## Ni2AgIn (space group P4/mmm)
HSE12s results
bulk modulus B: 131 GPa

## YO2 (space group P-1)
r2SCAN results
electron effective mass along an axis tilted 11 degrees from [1−10]: 4.0 m_0
electron effective mass along an axis tilted 12 degrees from [11−1]: 4.7 m_0
electron effective mass along an axis tilted 12 degrees from [111]: 8.4 m_0

## BeP2N4 (space group R-3)
r2SCAN results
maximum phonon frequency: 1244 cm⁻¹
highest zone-center longitudinal optical phonon frequency: 1244 cm⁻¹
average phonon frequency ⟨ω⟩: 658 cm⁻¹
T_D derived from the average phonon frequency: 1262 K
largest phonon band gap: 12 cm⁻¹
energy of zero-point lattice vibrations: 122.3 meV/atom

## In6PSb5 (space group Pmmm)
HSE06 results
remark: doubtful: it includes the strain energy of another functional's geometry
E_form: 0.16 eV atom⁻¹

## VRh2Pt3 (space group Fddd)
r2SCAN results
principal component of the electric field gradient at the vanadium site: 1.11 ×10²¹ V/m²
magnitude of C_Q(V): 1.39 MHz
position of the highest-frequency peak in the vanadium NQR spectrum: 0.297 MHz
principal component of the electric field gradient at the rhodium site: 1.19 ×10²¹ V/m²

## La2PdPt3Sb4 (space group P-4m2)
r2SCAN results
plasma frequency: 3.70 eV
square root of the mean-square Fermi velocity: 6.51 ×10⁵ m/s
ρ_0 × λ: 24.8 ×10⁻¹⁶ Ω m²
smallest principal plasma frequency: 2.65 eV
maximum plasma energy ħω_p: 4.12 eV
resistivity × MFP along the best axis: 19.8 ×10⁻¹⁶ Ω m²

## AgBi2S3Cl (space group P21/m), +2% (001) biaxial strain
PBEsol results
total energy per atom referenced to zero strain: 2.769 meV/atom
average in-plane normal stress (+ tensile, − compressive): 1.018 GPa

## Zr2Ni3 (space group Cmcm)
r2SCAN results
volume per atom: 15.0 Å³ per atom

## BeZnSeTe (space group P3m1), 1.5 GPa
GLLB-SC results
calculated bandgap: 2.21 eV

## Rb3AgBr2 (space group I4/mmm)
PBEsol results
lowest zone-center optical phonon frequency (negative if imaginary): 22.38 cm⁻¹
average high-frequency dielectric constant: 3.500
direction-averaged n(0): 1.871

## Li2Cu2F5 (space group P-1)
r²SCAN+U results
net spin moment: 0.00 Bohr magnetons per atom

## MgCoIrSn (space group F-43m), +3% biaxial strain in the (110) plane, other dimensions held
revTPSS results
density of states N(E) averaged over approximately E_F ± 0.2 eV: 0.453 states/eV per atom
Fermi-surface average of v_F: 5.236 10⁵ m/s
spin polarisation near the Fermi level: 28.65 %
largest on-site spin moment: 0.832 μ_B

## NbMoW2 (space group P4/mmm)
HSE06 results
calculated bandgap: 0.00 eV

## inverse spinel NiAl2O4 (space group Imma)
r²SCAN+U results
Pugh's ratio B/G: 2.51
longitudinal wave speed c_L: 8.47 km s⁻¹
S-wave velocity V_S: 4.32 km s⁻¹
average acoustic velocity: 4.84 km s⁻¹
Θ_D: 682 K
theoretical minimum κ_L: 2.1 W/(m·K)

## 3C-SiC (space group F-43m), vacancy of C next to interstitial H
HSE06 results
E_b (Fermi energy at mid-gap, positive = bound): 1.22 eV
E_b (Fermi energy at the conduction band edge, positive = bound): 1.76 eV
E_b (neutral defects, positive = bound): 2.73 eV

## Sc2RuGe (space group P4/mmm)
r2SCAN results
4p orbital population per Ge atom (occupied states): 3.1
E_F-referenced center of mass of the occupied Ge 4p partial DOS: -3.19 eV